Computed values

1. Be$_{2}$Zr$_{2}$SiB (space group Pmmn): DFT-r2SCAN magnetic moment 0.00 μB per formula unit
2. Ti$_{2}$Ba$_{2}$O$_{5}$ (space group Pmmm): r2SCAN+U net magnetic moment 0.53 μB per formula unit